Simulation summary

CdCO3 (space group P-62c) / r²SCAN / net moment per formula unit 0.00 μB
Heusler Cu₂ZrAl / r²SCAN / net moment per formula unit 0.00 μB
CuOsCa2O6 (space group Fm-3m) / r²SCAN (remark: another spin order may be lower) / net moment per formula unit 3.34 μB
LiMgSn (space group F-43m) / r2SCAN+rVV10 / net moment per formula unit 0.00 μB